Simulation summary

Q: What does DFT-r2SCAN give for cubic CrMg$_2$H$_6$ (Fm-3m, #225)?
A: The volume of the unit cell is 288.7 Å³, the number of atoms in the cell is 36 and the volume per atom is 8.020 Å³.

Q: What does DFT-PBE give for hexagonal MoV$_4$NbC$_6$ (P-6m2, #187) (remark: doubtful)?
A: The volume of the conventional unit cell is 119.0 Å³ and the number of formula units Z is 1.

Q: What does EAM (force field) give for tetragonal Cu$_4$Ag (P4/mmm, #123)?
A: The volume of the conventional unit cell (10 atoms) is 129.8 Å³ and the volume per atom is 12.98 Å³.

Task: estimate the r²SCAN+rVV10+SOC result for hexagonal InS (P6$_3$/mmc, #194).
Answer: unit cell volume (8 atoms) 211.3 Å³

Task: estimate the DFT-r2SCAN result for Zn3RhSe4 (P-43m).
Answer: unit cell volume 183.8 Å³, number of atoms in the cell 8 and volume per atom 22.98 Å³

Task: estimate the r²SCAN+rVV10 result for trigonal AuSbS$_3$ (P31m, #157).
Answer: volume of the conventional unit cell 375.5 Å³ and number of atoms in the cell 15

Task: estimate the DFT-r2SCAN result for orthorhombic ZrCrN$_2$ (Pnma, #62).
Answer: unit cell volume (16 atoms) 167.0 Å³

Task: estimate the DFT-PBE result for cubic SnSe$_2$ (Fd-3m, #227).
Answer: unit cell volume (48 atoms) 1353 Å³ and volume per atom 28.20 Å³

Q: What does DFT-PBEsol give for tetragonal Pb$_2$Fe$_2$Lu (I4/mmm, #139)?
A: The cell volume V (10 atoms) is 203.6 Å³.

Q: What does rigid-ion Morse (force field) give for monoclinic Ge$_3$SiO$_8$ (Cc, #9)?
A: The volume of the unit cell is 438.8 Å³, the number of atoms in the cell is 48 and the volume per atom is 9.142 Å³.

Task: estimate the PET-OMat-S (machine-learned potential) result for tetragonal TiNdGe (P4/nmm, #129).
Answer: unit cell volume (Z = 2) 136.1 Å³

Task: estimate the DFT-PBEsol result for orthorhombic MgGeZn$_2$O$_4$ (Ima2, #46).
Answer: volume of the unit cell 429.3 Å³, number of atoms in the cell 32 and volume per atom 13.42 Å³

Task: estimate the r²SCAN+rVV10 result for tetragonal Al$_6$Ni$_2$Rh$_3$Pt (I4mm, #107).
Answer: unit cell volume (24 atoms) 308.4 Å³ and volume per atom 12.85 Å³

Task: estimate the r²SCAN+rVV10 result for orthorhombic MgCu$_2$Y$_2$S$_5$ (Cmcm, #63).
Answer: conventional cell volume (Z = 4) 736.0 Å³

Task: estimate the r²SCAN+rVV10 result for tetragonal CoLaGe$_3$ (I4mm, #107).
Answer: cell volume V 183.7 Å³ and number of formula units Z 2

Task: estimate the r²SCAN+rVV10 result for monoclinic ZrCu$_2$Sr$_2$Se$_5$ (C2/m, #12).
Answer: volume of the conventional unit cell 460.0 Å³ and number of formula units Z 2

Task: estimate the revTPSS result for trigonal Ir$_{11}$La$_4$ (P-3m1, #164).
Answer: volume of the conventional unit cell 274.5 Å³, number of atoms in the cell 15 and volume per atom 18.30 Å³

Task: estimate the DFT-PBEsol result for rhombohedral In$_3$Cs$_3$As$_2$ (R-3m, #166).
Answer: unit cell volume (hexagonal axes, 24 atoms) 801.9 Å³

Task: estimate the r²SCAN+rVV10 result for cubic ZnRh (Pm-3m, #221).
Answer: cell volume V (2 atoms) 26.30 Å³

Task: estimate the DFT-HSE06 result for cubic GaAg$_3$ (Pm-3m, #221).
Answer: cell volume (4 atoms) 69.32 Å³

Task: estimate the HSEsol result for monoclinic KCs$_2$I$_3$ (C2/m, #12).
Answer: volume of the conventional unit cell (Z = 4) 1242 Å³

Task: estimate the DFT-r2SCAN result for Hf2Cu2In (P42/mnm).
Answer: unit cell volume (20 atoms) 346.0 Å³ and volume per atom 17.30 Å³

Task: estimate the DFT-PBE result for wurtzite GaAs.
Answer: volume of the conventional unit cell (4 atoms) 95.21 Å³

Q: What does DFT-PBEsol give for hexagonal Cu$_{11}$Ir (P-62m, #189)?
A: The volume of the unit cell is 139.3 Å³ and the number of formula units Z is 1.

Q: What does DFT-PBE give for cubic Zn$_2$ScAu (Fm-3m, #225)?
A: The unit-cell volume is 265.2 Å³ and the number of formula units Z is 4.

Task: estimate the SevenNet-0+D3(BJ) (machine-learned potential) result for monoclinic C$_{22}$H$_{12}$S$_2$ (P2$_1$, #4).
Answer: conventional cell volume (Z = 2) 715.9 Å³

Q: What does PET-OMat-S (machine-learned potential) give for monoclinic NiPdPt$_2$Fe$_2$ (Cm, #8)?
A: The volume of the unit cell is 156.6 Å³, the number of atoms in the cell is 12 and the volume per atom is 13.05 Å³.

Task: estimate the DFT-r2SCAN result for tetragonal PbMgCs$_2$P$_2$ (P-4m2, #115).
Answer: volume of the unit cell (Z = 1) 196.9 Å³

Q: What does r²SCAN+rVV10 give for CsNaTiSe3 (Cmcm)?
A: The volume of the unit cell (24 atoms) is 714.5 Å³ and the volume per atom is 29.77 Å³.

Q: What does DFT-r2SCAN give for rhombohedral SnAlLiF$_6$ (R3m, #160)?
A: The conventional cell volume (hexagonal axes) is 344.5 Å³ and the number of formula units Z is 3.

Task: estimate the DFT-r2SCAN result for tetragonal Pt$_2$LaAs$_2$ (P4/nmm, #129).
Answer: conventional cell volume (10 atoms) 198.2 Å³

Q: What does optPBE-vdW give for monoclinic Ir$_{10}$ReMn (C2/m, #12)?
A: The cell volume (24 atoms) is 349.4 Å³.